CdZnNi<sub>2</sub>F<sub>8</sub> (space group No. 65) / r2SCAN+U / calculated least direct gap: 4.18 eV
ErBiO4 (space group C2/c) / HSE06 hybrid DFT (remark: 4f levels left out) / calculated least direct gap: 2.25 eV / calculated band gap with spin-orbit coupling: 2.18 eV / calculated least direct gap with spin-orbit coupling: 2.27 eV